r2SCAN meta-GGA gives Ba2CuZnSn2 (P-6m2) an E_above_hull of 66 meV atom⁻¹, a crystal binding energy relative to isolated atoms of 3.20 eV atom⁻¹, a density of states at the Fermi level of 0.37 per eV per atom, a bare linear specific-heat coefficient γ_b of 5.16 mJ/(mol K²), a ρ of 5.71 g/cm^3 and a spin-orbit-corrected formation energy per atom of -0.541 eV atom⁻¹.
r2SCAN meta-GGA gives orthorhombic Ca2Ge3Ir (Fmmm, orthorhombic) an E_above_hull of 66 meV atom⁻¹, a crystal binding energy relative to isolated atoms of 4.45 eV atom⁻¹, a density of states at the Fermi level of 0.54 per eV per atom, a bare linear specific-heat coefficient γ_b of 7.56 mJ/(mol K²), a ρ of 6.10 g/cm^3 and a spin-orbit-corrected formation energy per atom of -0.627 eV atom⁻¹.
PBEsol+DMFT predicts that a (110)-oriented slab of Cs2NiRh2S4 (~8 Å thick, indexed on the ordered crystal's axes, outermost S replaced by O) has an electronic heat capacity coefficient of 24.795 mJ/(mol K²).
r2SCAN meta-GGA predicts that tetragonal As2MnZr (P4/nmm, tetragonal) has an E_above_hull of 126 meV atom⁻¹, a crystal binding energy relative to isolated atoms of 4.43 eV atom⁻¹, a density of states at the Fermi level of 0.41 per eV per atom, a bare linear specific-heat coefficient γ_b of 3.84 mJ/(mol K²) and a ρ of 7.05 g/cm^3.
r2SCAN meta-GGA gives olivine-type EuGeNaO4 a phonon entropy S_ph(50 K) of 11.2 J/(mol K), a phonon entropy S_ph(100 K) of 42.0 J/(mol K), a phonon entropy S_ph(200 K) of 104.3 J/(mol K), a phonon entropy S_ph(298 K) of 154.7 J/(mol K), a phonon entropy S_ph(600 K) of 261.1 J/(mol K) and a phonon entropy S_ph(1000 K) of 346.5 J/(mol K).
r2SCAN+rVV10 gives monoclinic C8H10Mn3N8O10 (P21/c, monoclinic) a phonon entropy S_ph(50 K) of 43 J/(mol K), a phonon entropy S_ph(100 K) of 144 J/(mol K), a phonon entropy S_ph(200 K) of 347 J/(mol K), a phonon entropy S_ph(298 K) of 519 J/(mol K), a phonon entropy S_ph(600 K) of 928 J/(mol K) and a phonon entropy S_ph(1000 K) of 1314 J/(mol K).
r2SCAN+rVV10 predicts that Ba3Te2Se (P-3m1) has a phonon entropy S_ph(50 K) of 55.8 J/(mol K), a phonon entropy S_ph(100 K) of 134.4 J/(mol K), a phonon entropy S_ph(200 K) of 230.4 J/(mol K), a phonon entropy S_ph(298 K) of 289.2 J/(mol K), a phonon entropy S_ph(600 K) of 392.4 J/(mol K) and a phonon entropy S_ph(1000 K) of 469.2 J/(mol K).
r2SCAN meta-GGA gives Rh2PtZn3 (P-3m1) an E_above_hull of 0.0 meV atom⁻¹, a crystal binding energy relative to isolated atoms of 4.03 eV atom⁻¹, a density of states at the Fermi level of 0.34 per eV per atom, a bare linear specific-heat coefficient γ_b of 4.80 mJ/(mol K²), a ρ of 12.23 g/cm^3 and a spin-orbit-corrected formation energy per atom of -0.524 eV atom⁻¹.
r2SCAN+U gives Fe3B7O13Cl (R3c) a phonon entropy S_ph(50 K) of 10 J/(mol K), a phonon entropy S_ph(100 K) of 55 J/(mol K), a phonon entropy S_ph(200 K) of 166 J/(mol K), a phonon entropy S_ph(298 K) of 276 J/(mol K), a phonon entropy S_ph(600 K) of 564 J/(mol K) and a phonon entropy S_ph(1000 K) of 830 J/(mol K).
PBEsol+DMFT gives orthorhombic Ba2CuO3 (Immm, orthorhombic) (-1.2% strain applied along the [010] axis) an electronic heat capacity coefficient of 2.010 mJ/(mol K²).
DFT (PBEsol) gives alpha-OsP4 a wavenumber of the lowest-lying optical phonon at the Brillouin zone centre (negative if imaginary) of 144.3 cm^-1, a directionally averaged linear coefficient of thermal expansion (CTE) at room temperature of 4.723 ppm/°C, a Grüneisen parameter at room temperature of 1.178, a C_p at room temperature of 101.05 J/(mol K) and a S_298.15 of 96.10 J/(mol K).
PET-OMAD-S (machine-learned potential) predicts that orthorhombic Al4As3InSb2 (Imm2, orthorhombic) has a wavenumber of the lowest-lying optical phonon at the Brillouin zone centre (negative if imaginary) of 48.02 cm^-1, a directionally averaged linear coefficient of thermal expansion (CTE) at room temperature of 3.126 ppm/°C, a Grüneisen parameter at room temperature of 0.370, a C_p at room temperature of 228.0 J/(mol K) and a S_298.15 of 334.8 J/(mol K).
r2SCAN meta-GGA gives monoclinic Au2Ba4Zn (Cm, monoclinic) an E_above_hull of 34 meV atom⁻¹, a crystal binding energy relative to isolated atoms of 2.84 eV atom⁻¹, a density of states at the Fermi level of 0.75 per eV per atom, a bare linear specific-heat coefficient γ_b of 12.39 mJ/(mol K²), a ρ of 6.10 g/cm^3 and a spin-orbit-corrected formation energy per atom of -0.491 eV atom⁻¹.
r2SCAN meta-GGA gives eta-carbide CMn3W3 a heat capacity at constant volume (50 K) of 35.7 J/(mol K), a heat capacity at constant volume (100 K) of 88.9 J/(mol K), a heat capacity at constant volume (200 K) of 133.7 J/(mol K), a heat capacity at constant volume (298 K) of 150.5 J/(mol K), a heat capacity at constant volume (600 K) of 167.3 J/(mol K) and a heat capacity at constant volume (1000 K) of 171.5 J/(mol K).
r2SCAN, harmonic predicts that Ti3SnN2 (P63/mmc) has an upper-to-lower edge frequency ratio of the lowest phonon band gap (r2SCAN, 1 if no gap) of 1.49, a ZPVE (r²SCAN) of 57.5 meV atom⁻¹ and a vibrational entropy S_vib at 298 K (r2SCAN) of 126.0 J/(mol K).
r2SCAN meta-GGA gives monoclinic CuGa3Sr3 (C2/m, monoclinic) an E_above_hull of 60 meV atom⁻¹, a crystal binding energy relative to isolated atoms of 2.92 eV atom⁻¹, a density of states at the Fermi level of 0.66 per eV per atom, a bare linear specific-heat coefficient γ_b of 10.92 mJ/(mol K²) and a ρ of 4.67 g/cm^3.
r2SCAN meta-GGA predicts that Pd2PtSe4 (Imma) has an E_above_hull of 56 meV atom⁻¹, a crystal binding energy relative to isolated atoms of 3.79 eV atom⁻¹, a density of states at the Fermi level of 0.35 per eV per atom, a bare linear specific-heat coefficient γ_b of 5.74 mJ/(mol K²), a ρ of 8.18 g/cm^3 and a spin-orbit-corrected formation energy per atom of -0.358 eV atom⁻¹.
r2SCAN meta-GGA predicts that orthorhombic CCo2SiZr (Cmcm, orthorhombic) has an E_above_hull of 46 meV atom⁻¹, a crystal binding energy relative to isolated atoms of 6.03 eV atom⁻¹, a density of states at the Fermi level of 0.29 per eV per atom, a bare linear specific-heat coefficient γ_b of 3.40 mJ/(mol K²) and a ρ of 6.88 g/cm^3.
r2SCAN meta-GGA gives La3Y12Sc (P4/mmm) an E_above_hull of 41 meV atom⁻¹, a crystal binding energy relative to isolated atoms of 4.04 eV atom⁻¹, a density of states at the Fermi level of 0.77 per eV per atom, a bare linear specific-heat coefficient γ_b of 29.1 mJ/(mol K²) and a ρ of 4.68 g/cm^3.
PBEsol+DMFT gives tetragonal LiPd2Pt (P4/mmm, tetragonal) an electronic heat capacity coefficient of 7.576 mJ/(mol K²).
r2SCAN meta-GGA gives Sr6RhAu3 (P21/c) an E_above_hull of 38 meV atom⁻¹, a crystal binding energy relative to isolated atoms of 3.18 eV atom⁻¹, a density of states at the Fermi level of 0.46 per eV per atom, a bare linear specific-heat coefficient γ_b of 10.9 mJ/(mol K²), a ρ of 5.90 g/cm^3 and a spin-orbit-corrected formation energy per atom of -0.529 eV atom⁻¹.
r2SCAN meta-GGA predicts that rhombohedral IrLu6O12 (R-3, rhombohedral) has a phonon entropy S_ph(50 K) of 36 J/(mol K), a phonon entropy S_ph(100 K) of 118 J/(mol K), a phonon entropy S_ph(200 K) of 281 J/(mol K), a phonon entropy S_ph(298 K) of 418 J/(mol K), a phonon entropy S_ph(600 K) of 707 J/(mol K) and a phonon entropy S_ph(1000 K) of 940 J/(mol K).
Experimentally, B2CaO4 (Pbcn) has a heat capacity of 104 J/(mol K) (298 K). r2SCAN meta-GGA predicts that calciborite (B2CaO4) has a heat capacity at constant volume (50 K) of 9.1 J/(mol K), a heat capacity at constant volume (100 K) of 32.2 J/(mol K), a heat capacity at constant volume (200 K) of 70.7 J/(mol K), a heat capacity at constant volume (298 K) of 98.0 J/(mol K), a heat capacity at constant volume (600 K) of 142.1 J/(mol K) and a heat capacity at constant volume (1000 K) of 161.0 J/(mol K).
r2SCAN meta-GGA gives Y5Ni2Ge (I4/mcm) an E_above_hull of 40 meV atom⁻¹, a crystal binding energy relative to isolated atoms of 4.69 eV atom⁻¹, a density of states at the Fermi level of 0.88 per eV per atom, a bare linear specific-heat coefficient γ_b of 16.64 mJ/(mol K²) and a ρ of 5.66 g/cm^3.